1. HgCdSe2 (P3m1): SevenNet-l3i5 (machine-learned potential) volume of the conventional unit cell 365.3 Å³, number of formula units Z 3, volume per atom 30.44 Å³
2. Zr3SiO8 (P-43m): rigid-ion Morse (force field) volume of the conventional unit cell (Z = 1) 129.6 Å³
3. BaAsBr (Cc): PET-OMat-S (machine-learned potential) volume of the conventional unit cell 425.2 Å³, number of formula units Z 4
4. B1 NaH: DFT (PBEsol) volume of the conventional unit cell 110.3 Å³, number of atoms in the cell 8, volume per atom 13.79 Å³
5. Nb2Ru3Pd3 (Pmmm): r2SCAN meta-GGA volume of the conventional unit cell 118.4 Å³, number of formula units Z 1
6. BiZn2Cs2P (P-6m2): DFT (PBEsol) volume of the conventional unit cell (Z = 1) 197.5 Å³
7. SnSi9 (R3m): r2SCAN meta-GGA volume of the conventional unit cell (hexagonal axes) 643.5 Å³, number of formula units Z 3
8. ZrYF6 (Fm-3m): r2SCAN meta-GGA volume of the conventional unit cell (32 atoms) 629.3 Å³
9. VMoS2Br2 (Imm2): r²SCAN+D4 volume of the conventional unit cell 492.0 Å³, number of formula units Z 4
10. Nd2TiVO6 (P4/mnc): r2SCAN meta-GGA volume of the conventional unit cell 236.8 Å³, number of atoms in the cell 20, volume per atom 11.84 Å³
11. ordered Hf0.5Zr0.5Au (Pmmm): PET-OMAD-S (machine-learned potential) volume of the conventional unit cell (4 atoms) 74.85 Å³
12. CoLiNa2H6 (P-3m1): r2SCAN meta-GGA volume of the conventional unit cell 103.8 Å³, number of formula units Z 1
13. YSb3Te6 (P2_1/m): r²SCAN+rVV10 volume of the conventional unit cell (20 atoms) 666.0 Å³
14. orthorhombic Sr2Si (Pnma): HSEsol volume of the conventional unit cell (Z = 4) 388.0 Å³
15. Pd2GdCaAs2 (Pmn2_1): r2SCAN meta-GGA volume of the conventional unit cell 236.9 Å³, number of atoms in the cell 12
16. B2SeS (Cm): rev-vdW-DF2 volume of the conventional unit cell 359.5 Å³, number of formula units Z 6
17. In2Al2PAs2Sb (Pmm2): PET-OMAD-S (machine-learned potential) volume of the conventional unit cell 208.8 Å³, number of atoms in the cell 8
18. CaGe3O4 (P-62c): r2SCAN meta-GGA volume of the conventional unit cell 234.2 Å³, number of formula units Z 2
19. MoBaF6 (R-3m): WC volume of the conventional unit cell (hexagonal axes, 24 atoms) 357.1 Å³
20. PbCo4Fe2Si (R-3m): PET-OMat-S (machine-learned potential) volume of the conventional unit cell (hexagonal axes, Z = 3) 304.6 Å³, volume per atom 12.69 Å³
21. Hf6Sc8ZnN15 (C2/m): r2SCAN meta-GGA volume of the conventional unit cell 683.4 Å³, number of atoms in the cell 60
22. ilmenite SnCdO3 (R-3): DFT (PBEsol) volume of the conventional unit cell (hexagonal axes, 30 atoms) 402.7 Å³
23. zinc-blende CdSe (F-43m): DFT (PBEsol) volume of the conventional unit cell 225.0 Å³, number of atoms in the cell 8
24. ZnMg6Se7 (R-3m): SevenNet-0 (machine-learned potential) volume of the conventional unit cell (hexagonal axes) 871.2 Å³, number of atoms in the cell 42